Simulation summary

RbMgH$_{2}$Cl [P4/mmm, No. 123] by LDA -> unit cell volume 87.17 Å³, number of formula units Z 1
CaFeVO$_{5}$ [C2/c, No. 15] by r²SCAN -> unit cell volume 391.4 Å³, number of formula units Z 4, volume per atom 12.23 Å³
SrCaAgAs [F-43m] by MACE-MPA-0 (machine-learned potential) -> unit cell volume (Z = 4) 428.2 Å³
AgCuHgSnSe$_{4}$ [Ama2, No. 40] by LDA -> unit cell volume (Z = 4) 815.4 Å³
HgBeO$_{2}$ [P2$_{1}$, No. 4] by r2SCAN+rVV10 -> unit cell volume (Z = 12) 570.2 Å³
gamma-InSe [R3m] by PET-MAD-S 1.6+D3(BJ) (machine-learned potential) -> unit cell volume (hexagonal axes) 351.2 Å³, number of atoms in the cell 12
CaCd$_{2}$P$_{2}$ [P$\bar{3}$m1, No. 164] by PBE+D4 -> unit cell volume (5 atoms) 110.9 Å³
Ti$_{2}$Si$_{3}$C$_{5}$ [I$\bar{4}$m2, No. 119] by GGA-PBEsol -> unit cell volume (Z = 2) 226.7 Å³
TaMoAs2 [Imm2] by SCAN+rVV10 -> unit cell volume 130.9 Å³, number of formula units Z 2
K$_{2}$PbCl$_{4}$ [Pbam, No. 55] by r²SCAN -> unit cell volume (Z = 2) 441.1 Å³
Pd$_{2}$ThO$_{6}$ [P$\bar{3}$1m, No. 162] by r2SCAN+rVV10 -> unit cell volume 115.2 Å³, number of formula units Z 1
Ti$_{3}$PtS$_{8}$ [R$\bar{3}$m, No. 166] by PET-MAD-S 1.6+D3(BJ) (machine-learned potential) -> unit cell volume (hexagonal axes) 699.0 Å³, number of formula units Z 3
AlNb$_{3}$O$_{6}$ [P$\bar{1}$, No. 2] by r²SCAN -> unit cell volume 271.0 Å³, number of atoms in the cell 20
Ru$_{3}$Co$_{2}$Al$_{5}$ [P2/m, No. 10] by GGA-PBE -> unit cell volume (10 atoms) 128.5 Å³
Bi2MoO6 [Cmce] by r²SCAN -> unit cell volume (36 atoms) 481.3 Å³
BaErMn4O7 [P1] by PBE+U -> unit cell volume 190.1 Å³, number of atoms in the cell 13
La6ZrO12 [R-3] by r²SCAN -> unit cell volume (hexagonal axes, Z = 3) 932.5 Å³
La10Ge3Se7 [C2/m] by r2SCAN+rVV10 -> unit cell volume (40 atoms) 1159 Å³
Sr$_{2}$CuO$_{3}$ [Immm, No. 71] by r²SCAN -> unit cell volume (12 atoms) 174.6 Å³
Sc3BC3 [P4/mmm] by PET-OMAD-S (machine-learned potential) -> unit cell volume 83.69 Å³, number of formula units Z 1
CuAu$_{4}$Zn$_{2}$Al [R$\bar{3}$m, No. 166] by r²SCAN -> unit cell volume (hexagonal axes, 24 atoms) 369.8 Å³
In$_{4}$PAs$_{2}$Sb [P3m1, No. 156] by GGA-PBEsol -> unit cell volume 231.9 Å³, number of atoms in the cell 8
LaIrSi3 [I4mm] by r²SCAN -> unit cell volume 181.5 Å³, number of atoms in the cell 10
rock-salt ZrO by PET-OMat-S (machine-learned potential) -> unit cell volume (Z = 4) 97.58 Å³